Computed values

## CaRuSi (P4/nmm)
r2SCAN+rVV10 results
conventional cell volume (Z = 2): 118.6 Å³

## NaSc2ZrO2N2 (P63/mmc)
r2SCAN+rVV10 results
conventional cell volume: 185.6 Å³
number of atoms in the cell: 16

## Cl2F4GaTl (C2/m)
PET-MAD-S 1.6 (machine-learned potential) results
conventional cell volume: 259.4 Å³
number of atoms in the cell: 16

## MgGa2S2Se2 (C2)
PET-OMat-S (machine-learned potential) results
conventional cell volume (14 atoms): 344.2 Å³
volume per atom: 24.58 Å³

## LiO5SiTa (C2/c)
r2SCAN meta-GGA results
conventional cell volume: 382.4 Å³
number of atoms in the cell: 32
volume per atom: 11.95 Å³

## CaMgAl3 (I-4m2)
r2SCAN meta-GGA results
conventional cell volume: 222.5 Å³
number of atoms in the cell: 10
volume per atom: 22.25 Å³

## ordered InP0.875As0.125 (R3)
r2SCAN meta-GGA results
conventional cell volume (hexagonal axes): 1146 Å³
number of atoms in the cell: 48
volume per atom: 23.87 Å³

## C2HfNb2Ta (P3m1)
r2SCAN meta-GGA results
conventional cell volume (Z = 1): 87.01 Å³

## O6Sr3W (R-3)
HSE06 hybrid DFT results
conventional cell volume (hexagonal axes): 957.0 Å³
number of formula units Z: 6

## Au3Mg3Sr (P6_3/m)
r2SCAN meta-GGA results
conventional cell volume (14 atoms): 323.1 Å³
volume per atom: 23.08 Å³

## GeCdZnO3 (P3m1)
GGA-PBEsol results
conventional cell volume: 172.8 Å³
number of atoms in the cell: 12

## B2MgRu (Pnma)
r2SCAN meta-GGA results
conventional cell volume: 174.1 Å³
number of atoms in the cell: 16

## Ru2RhNi (P3m1)
GGA-PBE results
conventional cell volume (4 atoms): 53.03 Å³
volume per atom: 13.26 Å³

## rock-salt SnSe (Fm-3m)
GGA-PBE results
conventional cell volume: 228.5 Å³
number of atoms in the cell: 8

## LuRh3B (Pm-3m)
vdW-DF results
conventional cell volume (Z = 1): 75.51 Å³

## As3B14P11 (C2)
r2SCAN+rVV10 results
conventional cell volume (56 atoms): 673.1 Å³
volume per atom: 12.02 Å³

## NbPt8Ti (P-3m1)
r2SCAN meta-GGA results
conventional cell volume (Z = 4): 614.4 Å³

## CdSnAs2 (P-4m2)
mBEEF results
conventional cell volume: 114.3 Å³
number of atoms in the cell: 4
volume per atom: 28.57 Å³

## MgO7Zn6 (Imm2)
r2SCAN meta-GGA results
conventional cell volume: 330.3 Å³
number of formula units Z: 2

## Ga4AlN4As (I-4m2)
GGA-PBEsol results
conventional cell volume: 260.1 Å³
number of formula units Z: 2

## Sr4Nb2O9 (P-1)
r2SCAN meta-GGA results
conventional cell volume: 434.1 Å³
number of atoms in the cell: 30
volume per atom: 14.47 Å³

## Cd2MgSe5Sn2 (R3m)
GGA-PBEsol results
conventional cell volume (hexagonal axes, Z = 3): 706.2 Å³
volume per atom: 23.54 Å³

## CsCuBr4 (P21/c)
r2SCAN+rVV10 results
conventional cell volume (Z = 2): 404.3 Å³

## AlBNP (P3m1)
PET-MAD-S 1.6+D3(BJ) (machine-learned potential) results
conventional cell volume: 45.40 Å³
number of atoms in the cell: 4

## C2Ge16PbSi (Pm)
GGA-PBEsol results
conventional cell volume (20 atoms): 428.8 Å³

## MgSi2SrZn2 (C2/m)
r2SCAN meta-GGA results
conventional cell volume (12 atoms): 242.2 Å³
volume per atom: 20.18 Å³

## BaO6PbSi2 (Cmcm)
r2SCAN meta-GGA results
conventional cell volume (40 atoms): 626.8 Å³

## alpha-Sr3(PO4)2 (R-3m)
HSE06+D3 results
conventional cell volume (hexagonal axes, 39 atoms): 484.4 Å³

## RhAsSe (P213)
TM results
conventional cell volume (12 atoms): 209.5 Å³

## AuLiScSi2 (I-4m2)
r2SCAN meta-GGA results
conventional cell volume: 161.1 Å³
number of formula units Z: 2
volume per atom: 16.11 Å³

## Sr2YScCu4Zn4 (C2/m)
HSE06 hybrid DFT results
conventional cell volume: 513.7 Å³
number of formula units Z: 2
volume per atom: 21.40 Å³

## O9Ti5 (C2/m)
GGA-PBEsol results
conventional cell volume (Z = 2): 303.2 Å³